Calculated properties

[r²SCAN] La1 O3 Y1 in C2/m: unit-cell volume = 297.9 Å³, number of formula units Z = 4
[SevenNet-l3i5 (machine-learned potential)] I1 N1 Ni3 Sn2 in R3m (remark: doubtful: it relaxed to a cell whose proportions differ from the given one's by over 8%): unit-cell volume (hexagonal axes, 21 atoms) = 375.2 Å³
[PBE] Ag1 Bi1 Li2 in F-43m: volume of the unit cell (Z = 4) = 320.5 Å³, volume per atom = 20.03 Å³
[r²SCAN50] Ag1 In1 O8 Te2 in C2/m: conventional cell volume = 381.3 Å³, number of atoms in the cell = 24